Sr₃FeGaO₆ (Cmcm, No. 63), interstitial oxygen by r2SCAN+U -> binding energy of a single interstitial O atom 0.60 eV, relaxation volume of one O interstitial 1.2 Å3, net cell magnetic moment change ΔM for one added O atom 0.00 Bohr magnetons, absolute value of the volume change upon addition of a single oxygen atom 1.2 Å3